We ran DFT (r2SCAN) on the calcium lead nitride CaPbN<sub>2</sub> (I-42d, No. 122) and found that its volumetric mass density is 6.588 g/cm3, its average nearest-neighbour interatomic distance is 2.240 Å, its lattice constant a is 5.743 Å, its length of lattice vector c is 8.415 Å and its average distance from the Pb site to its 4 nearest neighbors is 2.191 Å.

We ran a learned potential on amorphous As22Ge16Si9Se32.9S20.1 and found that its specific mass is 3.581 g/cm3, its total atom concentration is 34.208 atoms/nm³ and its ⟨r⟩ is 2.721.

When the strontium lanthanum vanadium oxide SrLaVO<sub>4</sub> (Cmmm, No. 65) is calculated with DFT (r2SCAN), the volumetric mass density is 5.994 g/cm3, the average nearest-neighbour interatomic distance is 2.114 Å, the lattice constant a is 5.463 Å, the b lattice parameter is 12.57 Å and the length of lattice vector c is 5.511 Å.

When amorphous Sb20Ga7Te57.7Se15.3 is calculated with a learned potential, the specific mass is 5.723 g/cm3, the total atom concentration is 29.987 atoms/nm³ and the ⟨r⟩ is 2.889.

When the iron nickel palladium arsenide Fe<sub>2</sub>Ni<sub>2</sub>PdAs<sub>4</sub> (Cm, No. 8) is calculated with r²SCAN+rVV10, the volumetric mass density is 7.73 g/cm3, the E<sub>hull</sub> (compound itself excluded from the hull) is 52 meV/atom, the E<sub>coh</sub> is 4.25 eV/atom and the Fermi-level density of states is 0.43 per eV per atom.

When Cr<sub>2</sub>VBO<sub>6</sub> (Pna2<sub>1</sub>, No. 33) is calculated with DFT (r2SCAN), the volumetric mass density is 4.69 g/cm3, the E<sub>hull</sub> (compound itself excluded from the hull) is 22 meV/atom and the E<sub>coh</sub> is 6.01 eV/atom.

When Sc3Zr2Si3 (P63/mcm) is calculated with DFT (r2SCAN), the volumetric mass density is 4.24 g/cm3.

We ran DFT (r2SCAN) on Cu<sub>2</sub>SiS<sub>3</sub> (Cmc2<sub>1</sub>, No. 36) and found that its volumetric mass density is 3.99 g/cm3, its E<sub>hull</sub> (compound itself excluded from the hull) is 8 meV/atom and its E<sub>coh</sub> is 4.10 eV/atom. Experiment gives it a density of 3.81 g/cm³ (high-temperature form).

When rutile-type ZnF<sub>2</sub> is calculated with DFT (r2SCAN), the volumetric mass density is 4.94 g/cm3, the E<sub>hull</sub> (compound itself excluded from the hull) is -2561 meV/atom and the E<sub>coh</sub> is 3.64 eV/atom. In experiments on it, the density is 4.95 g/cm³ (tetragonal) and the cohesive energy is 244.8 kcal/mol (298 K, atomization enthalpy).

When AgPbOBr (P4/nmm, No. 129) is calculated with r²SCAN+rVV10, the volumetric mass density is 6.46 g/cm3.

We ran DFT (r2SCAN) on RuTeSe (Pmn2<sub>1</sub>, No. 31) and found that its volumetric mass density is 8.206 g/cm3, its average nearest-neighbour interatomic distance is 2.543 Å, its lattice constant a is 3.913 Å, its b lattice parameter is 5.112 Å, its length of lattice vector c is 6.225 Å and its average distance from the Ru site to its 6 nearest neighbors is 2.567 Å.

We ran DFT (r2SCAN) on Cu9S5 (R-3m) and found that its volumetric mass density is 5.90 g/cm3, its E<sub>hull</sub> (compound itself excluded from the hull) is 70 meV/atom, its E<sub>coh</sub> is 3.73 eV/atom and its Fermi-level density of states is 0.33 per eV per atom. Measurements on Cu9S5 (digenite) find a density of 5.603 g/cm³.

We ran DFT (r2SCAN) on KZrSbO<sub>5</sub> (C2/c, No. 15) and found that its volumetric mass density is 4.353 g/cm3, its average nearest-neighbour interatomic distance is 2.005 Å, its lattice constant a is 7.331 Å, its b lattice parameter is 9.758 Å, its length of lattice vector c is 7.765 Å and its angle between the a and c axes of the conventional cell is 114.2 °.

When the rhodium vanadium sulfide RhVS<sub>3</sub> (P3, No. 143) is calculated with r²SCAN+rVV10, the volumetric mass density is 5.01 g/cm3, the E<sub>hull</sub> (compound itself excluded from the hull) is 39 meV/atom, the E<sub>coh</sub> is 4.91 eV/atom and the Fermi-level density of states is 0.36 per eV per atom.

When Mg<sub>2</sub>SiO<sub>4</sub> (I-42d, No. 122) is calculated with DFT (r2SCAN), the volumetric mass density is 3.02 g/cm3, the E<sub>hull</sub> (compound itself excluded from the hull) is 59 meV/atom and the E<sub>coh</sub> is 5.80 eV/atom. In experiments on Mg2SiO4 (olivine, Pnma), the density is 3.22 g/cm³.

When the zirconium titanium palladium oxide ZrTi<sub>2</sub>PdO (I4/mcm, No. 140) is calculated with DFT (r2SCAN), the volumetric mass density is 6.98 g/cm3, the E<sub>hull</sub> (compound itself excluded from the hull) is 15 meV/atom, the E<sub>coh</sub> is 5.85 eV/atom and the Fermi-level density of states is 0.59 per eV per atom.

We ran DFT (r2SCAN) on FeAlGe2 (Pmma) and found that its volumetric mass density is 5.11 g/cm3, its E<sub>hull</sub> (compound itself excluded from the hull) is 178 meV/atom, its E<sub>coh</sub> is 3.95 eV/atom and its Fermi-level density of states is 0.40 per eV per atom.

We ran DFT (r2SCAN) on tetragonal tungsten bronze Ba<sub>3</sub>Ta<sub>5</sub>O<sub>15</sub> and found that its volumetric mass density is 8.13 g/cm3, its E<sub>hull</sub> (compound itself excluded from the hull) is -4 meV/atom, its E<sub>coh</sub> is 7.11 eV/atom and its Fermi-level density of states is 0.10 per eV per atom.

We ran r²SCAN+D3(BJ) on Ca3CdF4Cl4 (Pm) and found that its volumetric mass density is 3.131 g/cm3, its average nearest-neighbour interatomic distance is 2.411 Å, its lattice constant a is 6.822 Å, its b lattice parameter is 3.910 Å, its length of lattice vector c is 9.238 Å and its angle between the a and c axes of the conventional cell is 104.2 °.

When amorphous HfO<sub>2</sub>–Y<sub>2</sub>O<sub>3</sub>–La<sub>2</sub>O<sub>3</sub> (75 mol% HfO<sub>2</sub>, 20 mol% Y<sub>2</sub>O<sub>3</sub>, 5 mol% La<sub>2</sub>O<sub>3</sub>) is calculated with r²SCAN+rVV10 (remark: a learned potential made the glass), the gravimetric density is 7.995 g/cm3, the elastic modulus is 136.032 GPa, the average cation coordination is 6.573, the mean bond distance is 2.215 Å and the formation energy E<sub>f</sub> is -3.792 eV/atom.

We ran DFT (r2SCAN) on CaNb<sub>2</sub>O(P<sub>4</sub>O<sub>13</sub>)(P<sub>2</sub>O<sub>7</sub>) (C2/m, No. 12) and found that its volumetric mass density is 2.97 g/cm3, its E<sub>hull</sub> (compound itself excluded from the hull) is 52 meV/atom and its E<sub>coh</sub> is 5.70 eV/atom.

When the copper sulfide Cu<sub>3</sub>S<sub>2</sub> (P-42<sub>1</sub>m, No. 113) is calculated with DFT (r2SCAN), the volumetric mass density is 5.53 g/cm3, the E<sub>hull</sub> (compound itself excluded from the hull) is -14 meV/atom, the E<sub>coh</sub> is 3.79 eV/atom and the Fermi-level density of states is 0.66 per eV per atom.

We ran DFT (r2SCAN) on Ac4OsCI2 (P-3m1) and found that its volumetric mass density is 8.46 g/cm3, its E<sub>hull</sub> (compound itself excluded from the hull) is 70 meV/atom, its E<sub>coh</sub> is 4.77 eV/atom and its Fermi-level density of states is 0.40 per eV per atom.

We ran DFT (r2SCAN) on the sodium iridium cadmium hydride NaIrCdH<sub>6</sub> (F-43m, No. 216) and found that its volumetric mass density is 6.61 g/cm3 and its E<sub>coh</sub> is 2.85 eV/atom.

We ran DFT (r2SCAN) on SiB<sub>12</sub>C<sub>2</sub> (Cm, No. 8) and found that its volumetric mass density is 2.65 g/cm3, its E<sub>hull</sub> (compound itself excluded from the hull) is 22 meV/atom and its E<sub>coh</sub> is 6.35 eV/atom.

When the zinc tin tantalum oxide Zn<sub>2</sub>SnTa<sub>2</sub>O<sub>8</sub> (C2/c, No. 15) is calculated with DFT (r2SCAN), the volumetric mass density is 7.48 g/cm3.

We ran r²SCAN+rVV10 on CdGaAsO (P6<sub>3</sub>, No. 173) and found that its volumetric mass density is 5.60 g/cm3, its E<sub>hull</sub> (compound itself excluded from the hull) is 135 meV/atom and its E<sub>coh</sub> is 3.46 eV/atom.

We ran r²SCAN+rVV10 on C<sub>20</sub>H<sub>22</sub>N<sub>2</sub>O<sub>10</sub>S<sub>2</sub>Zn (C2/m, No. 12) and found that its volumetric mass density is 1.76 g/cm3.

When the potassium uranium selenide K<sub>3</sub>U<sub>2</sub>Se<sub>6</sub> (R-3c, No. 167) is calculated with r²SCAN+rVV10, the volumetric mass density is 5.18 g/cm3, the E<sub>hull</sub> (compound itself excluded from the hull) is 21 meV/atom and the E<sub>coh</sub> is 4.34 eV/atom.

We ran DFT (r2SCAN) on the vanadium rhodium silicide V<sub>6</sub>RhSi (Pm-3, No. 200) and found that its volumetric mass density is 6.928 g/cm3, its average nearest-neighbour interatomic distance is 2.413 Å, its lattice constant a is 4.713 Å and its average distance from the Si site to its 12 nearest neighbors is 2.631 Å.

We ran r²SCAN+U on the bismuth magnesium manganese oxide Bi<sub>2</sub>MgMnO<sub>6</sub> (R3, No. 146) and found that its volumetric mass density is 8.24 g/cm3 and its E<sub>hull</sub> (compound itself excluded from the hull) is 11 meV/atom.

We ran DFT (r2SCAN) on the iridium aluminum silicide IrAlSi<sub>6</sub> (R-3, No. 148) and found that its volumetric mass density is 4.80 g/cm3, its E<sub>coh</sub> is 4.69 eV/atom and its Fermi-level density of states is 0.26 per eV per atom.